Simulation summary

formula	space group	method	wavenumber of the most intense infrared band [cm^-1]	integrated intensity of the strongest infrared absorption band [km/mol]	IR intensity summed over all modes [km/mol]	highest polar LO phonon frequency [cm^-1]	experiment
C6H8N2NiO4S	Cmcm, no. 63	r²SCAN+rVV10 and HSE06	1064	1003	6644	3501	-
AgPSe3	C2/m, no. 12	r²SCAN+rVV10 and r²SCAN	368	459	1030	466	-
C2H9N4NaO3S	P-1, no. 2	r²SCAN+rVV10 and r²SCAN	3532	1700	9268	3640	-
As2SeS2	P2_1/c, no. 14	r²SCAN+rVV10 and r²SCAN	291	515	1195	374	-
calcium chromium ruthenium oxide (Ca2CrRuO6)	P2_1/c, no. 14	r²SCAN+U and HSE06	569	2243	14713	772	-
Ga2GeTe	I-42d	r²SCAN+rVV10 and r²SCAN	163	124	524	299	-
GeSb4S7	P2_1/m, no. 11	r²SCAN+rVV10 and r²SCAN	111	2756	8601	350	-
lanthanum phosphide (LaP7)	P2_1/c, no. 14	r2SCAN meta-GGA	137	123	1033	486	-
MnAl2SeS3	P1	r²SCAN and HSE06	431	654	2783	493	-
Sr4SbNTe	Cmcm, no. 63	r²SCAN+rVV10 and r²SCAN	321	1295	4559	387	-
Sr2ZnSnS5	Cmc21	r2SCAN meta-GGA	155	791	3415	356	-
LiBiF6	R-3	r2SCAN meta-GGA	320	472	1750	601	-
K2ZnSi2O6	C222_1, no. 20	r2SCAN meta-GGA	990	1134	5966	1079	-
diarsenic trioxide (As2O3)	P2_1, no. 4	r²SCAN+rVV10 and r²SCAN	612	720	3913	845	-
silver nitrite (AgNO2)	Imm2, no. 44	r²SCAN+rVV10 and r²SCAN	1240	1487	1705	1350	-
silver gold fluoride (AgAuF5)	P-1, no. 2	r²SCAN and HSE06	562	571	1819	650	-
barium lanthanum indium sulfide (Ba3LaInS6)	R-3c, no. 167	r²SCAN+rVV10 and r²SCAN	177	1694	4787	299	-
InZrF5	P21/c	r2SCAN meta-GGA	432	807	2960	585	-
BeCdSi2As4	I-4, no. 82	r2SCAN meta-GGA	440	1003	2195	478	-
Zn4SiS6	Cc, no. 9	r2SCAN meta-GGA	578	457	3770	604	-
M'-lutetium tantalate	-	r2SCAN meta-GGA	657	1103	5800	830	-
AACH (NH4Al(CO3)(OH)2)	Pnma, no. 62	r²SCAN+rVV10 and r²SCAN	3556	1271	13127	3593	-
K3Y(BO3)2	Pnnm, no. 58	r2SCAN meta-GGA	1203	3152	9511	1338	-
3C-silicon carbide	-	r2SCAN meta-GGA	799	2572	2572	979	zone-centre LO phonon = 972 cm⁻¹ (cubic)
potassium cobalt oxide (KCoO2)	I-42d, no. 122	r²SCAN+U and HSE06	619	1513	3944	753	-
MoTe2	P-6m2	r²SCAN+rVV10 and r²SCAN	238	189	289	293	-
PSe	P2_1/c, no. 14	r²SCAN+rVV10 and r²SCAN	322	56.7	178	446	-
LiDyW2O8	P2/c	r2SCAN meta-GGA	576	2154	10885	934	-
Al2SiTe	I-42d, no. 122	r²SCAN+rVV10 and r²SCAN	450	374	1385	489	-
Na4Cd2Si3O10	C2/c	r2SCAN meta-GGA	924	1825	9889	1071	-
CdGeAsP	I2_12_12_1, no. 24	r2SCAN meta-GGA	334	223	963	367	-
Bi(SO3)F	P2_1/m, no. 11	r2SCAN meta-GGA	771	1650	5614	1040	-